First-principles data

rhombohedral BaMgPdAl (R3m) | DFT-r2SCAN | occupation n_5p per Ba atom: 6.0 | Ba 5p-band center vs. EF (occupied states): -14.27 eV | occupation n_4d per Pd atom: 9.5 | Pd 4d-band center vs. EF (occupied states): -3.19 eV | occupation n_3p per Al atom: 2.9 | Al 3p-band center vs. EF (occupied states): -2.08 eV
cubic Cu₃As₄O₆F₆ (I23) | r2SCAN+U | occupation n_3d per Cu atom: 9.1 | band center ε_3d − E_VBM of occupied Cu states: -3.06 eV | occupation n_4s per As atom: 1.4 | band center ε_4s − E_VBM of occupied As states: -7.36 eV | occupation n_4p per As atom: 1.6 | band center ε_4p − E_VBM of occupied As states: -4.13 eV
rhombohedral Ca₄Th₃UN₈ (R3̄m) | DFT-r2SCAN | occupation n_5f per U atom: 2.7 | U 5f-band center vs. EF (occupied states): -1.94 eV | occupation n_2p per N atom: 4.2 | N 2p-band center vs. EF (occupied states): -3.28 eV
tetragonal Y₄Bi₂N (I4/mmm) | r2SCAN+rVV10 | occupation n_4d per Y atom: 2.0 | Y 4d-band center vs. EF (occupied states): -2.61 eV | occupation n_6s per Bi atom: 1.6 | Bi 6s-band center vs. EF (occupied states): -11.74 eV | occupation n_6p per Bi atom: 3.8 | Bi 6p-band center vs. EF (occupied states): -3.32 eV
PtCu7 (Fm-3m) | DFT-r2SCAN | occupation n_5d per Pt atom: 9.2 | Pt 5d-band center vs. EF (occupied states): -3.61 eV | occupation n_3d per Cu atom: 9.8 | Cu 3d-band center vs. EF (occupied states): -2.78 eV
rhombohedral NiAu₂Bi₄ (R3̄m) | r2SCAN+rVV10 | occupation n_3d per Ni atom: 9.0 | Ni 3d-band center vs. EF (occupied states): -1.75 eV | occupation n_5d per Au atom: 9.6 | Au 5d-band center vs. EF (occupied states): -4.93 eV | occupation n_6s per Bi atom: 1.9 | Bi 6s-band center vs. EF (occupied states): -11.02 eV
trigonal NaPbCrF₆ (P3̄1c) | r2SCAN+U | occupation n_6s per Pb atom: 1.9 | band center ε_6s − E_VBM of occupied Pb states: -5.20 eV | occupation n_6p per Pb atom: 0.6 | band center ε_6p − E_VBM of occupied Pb states: -4.45 eV | occupation n_3d per Cr atom: 3.9 | band center ε_3d − E_VBM of occupied Cr states: -2.14 eV
tetragonal NaCu₂PSe₄ (I4̄2m) | DFT-r2SCAN | occupation n_3d per Cu atom: 9.8 | band center ε_3d − E_VBM of occupied Cu states: -1.89 eV | occupation n_3p per P atom: 3.0 | occupation n_4p per Se atom: 4.7 | band center ε_4p − E_VBM of occupied Se states: -3.49 eV
Sr2ZnTeS5 (Cmc21) | DFT-r2SCAN | occupation n_3d per Zn atom: 10 | band center ε_3d − E_VBM of occupied Zn states: -6.16 eV | occupation n_5s per Te atom: 1.9 | band center ε_5s − E_VBM of occupied Te states: -11.36 eV | occupation n_5p per Te atom: 3.0 | occupation n_3p per S atom: 5.1
NpO2Br (P21/m) | r2SCAN+rVV10 | occupation n_6d per Np atom: 1.5 | band center ε_6d − E_VBM of occupied Np states: -3.95 eV | occupation n_5f per Np atom: 3.6 | band center ε_5f − E_VBM of occupied Np states: -1.50 eV | occupation n_2p per O atom: 4.5 | band center ε_2p − E_VBM of occupied O states: -3.45 eV
Ca2AgSi (R3m) | r2SCAN+rVV10 | occupation n_4d per Ag atom: 9.8 | Ag 4d-band center vs. EF (occupied states): -5.60 eV | occupation n_3p per Si atom: 4.1 | Si 3p-band center vs. EF (occupied states): -2.17 eV
MnAl(HPO4)2(OH)·6H2O (P-1) | r2SCAN+U+rVV10 | occupation n_3d per Mn atom: 5.2 | band center ε_3d − E_VBM of occupied Mn states: -1.76 eV | occupation n_3p per Al atom: 0.7 | band center ε_3p − E_VBM of occupied Al states: -6.08 eV | occupation n_1s per H atom: 0.4 | band center ε_1s − E_VBM of occupied H states: -8.00 eV
Sr2FeReO6 (C2/m) | r2SCAN+U | occupation n_3d per Fe atom: 6.1 | Fe 3d-band center vs. EF (occupied states): -4.48 eV | occupation n_5d per Re atom: 4.1 | Re 5d-band center vs. EF (occupied states): -6.26 eV | occupation n_2p per O atom: 5.1 | O 2p-band center vs. EF (occupied states): -4.76 eV
Co2In2Ga (Immm) | DFT-r2SCAN | occupation n_4s per Ga atom: 1.2 | Ga 4s-band center vs. EF (occupied states): -6.50 eV | occupation n_4p per Ga atom: 2.2 | Ga 4p-band center vs. EF (occupied states): -4.21 eV
trigonal Rb₃Er(PO₄)₂ (P3̄m1) | DFT-r2SCAN | occupation n_4p per Rb atom: 6.0 | band center ε_4p − E_VBM of occupied Rb states: -9.05 eV | occupation n_5d per Er atom: 1.3 | band center ε_5d − E_VBM of occupied Er states: -3.73 eV | occupation n_3p per P atom: 1.1 | band center ε_3p − E_VBM of occupied P states: -4.68 eV
trigonal RbNaSeO₃ (P3̄m1) | DFT-r2SCAN | occupation n_4p per Rb atom: 6.0 | band center ε_4p − E_VBM of occupied Rb states: -8.93 eV | occupation n_4p per Se atom: 2.2 | band center ε_4p − E_VBM of occupied Se states: -4.47 eV | occupation n_2p per O atom: 5.0 | band center ε_2p − E_VBM of occupied O states: -2.03 eV
Li2PbPuBr8 (P-1) | r2SCAN+U | occupation n_6s per Pb atom: 2.0 | band center ε_6s − E_VBM of occupied Pb states: -6.35 eV | occupation n_6p per Pb atom: 1.3 | occupation n_6d per Pu atom: 2.3 | occupation n_5f per Pu atom: 4.9 | band center ε_5f − E_VBM of occupied Pu states: -2.09 eV
La5Sb2As2 (Cmce) | r2SCAN+rVV10 | occupation n_5d per La atom: 2.1 | occupation n_4f per La atom: 0.2 | La 4f-band center vs. EF (occupied states): -1.88 eV | occupation n_5s per Sb atom: 1.5 | Sb 5s-band center vs. EF (occupied states): -9.20 eV | occupation n_5p per Sb atom: 3.7
tetragonal TaNbWMn (P4mm) | DFT-r2SCAN | occupation n_5d per Ta atom: 4.0 | Ta 5d-band center vs. EF (occupied states): -2.50 eV | occupation n_4d per Nb atom: 4.3 | Nb 4d-band center vs. EF (occupied states): -2.43 eV | occupation n_5d per W atom: 5.0 | W 5d-band center vs. EF (occupied states): -2.30 eV
monoclinic C₁₂H₂₁NO₃S (P2₁) | r2SCAN+rVV10 | occupation n_2p per C atom: 2.9 | band center ε_2p − E_VBM of occupied C states: -4.30 eV | occupation n_1s per H atom: 0.7 | band center ε_1s − E_VBM of occupied H states: -4.99 eV | occupation n_2p per O atom: 4.7 | band center ε_2p − E_VBM of occupied O states: -3.41 eV
Y5S7 (C2/m) | DFT-r2SCAN | occupation n_4d per Y atom: 1.8 | occupation n_3p per S atom: 4.8 | S 3p-band center vs. EF (occupied states): -4.43 eV
hexagonal SrCu₂Ge (P6₃/mmc) | DFT-r2SCAN | occupation n_3d per Cu atom: 9.8 | Cu 3d-band center vs. EF (occupied states): -3.48 eV | occupation n_4s per Ge atom: 1.6 | Ge 4s-band center vs. EF (occupied states): -9.24 eV | occupation n_4p per Ge atom: 3.9 | Ge 4p-band center vs. EF (occupied states): -3.18 eV
monoclinic Cu₃F₈ (P2₁/c) | DFT-r2SCAN | occupation n_3d per Cu atom: 8.8 | band center ε_3d − E_VBM of occupied Cu states: -3.16 eV | occupation n_2p per F atom: 5.6 | band center ε_2p − E_VBM of occupied F states: -3.27 eV
MgPd3B (Cm) | DFT-r2SCAN | occupation n_4d per Pd atom: 9.3 | Pd 4d-band center vs. EF (occupied states): -3.52 eV | occupation n_2p per B atom: 2.5 | B 2p-band center vs. EF (occupied states): -4.61 eV